Calculated properties

According to r²SCAN+rVV10, C2H7GdO8S (space group P-1) has a hole mass within layers of 21 m_e, a hole density of states mass of 15 m_e, an effective density of valence states at 300 K of 1.4e+21 per cm³, a distance to the next valence band of its spin of 0.00 eV and a distance to the valence top of the other spin of 0.03 eV. According to r²SCAN+rVV10, C34H28CoN4O10 (space group P-1) has a hole mass within layers of 13 m_e, a hole density of states mass of 8.6 m_e, an effective density of valence states at 300 K of 6.3e+20 per cm³, a distance to the next valence band of its spin of 0.05 eV and a distance to the valence top of the other spin of 0.25 eV.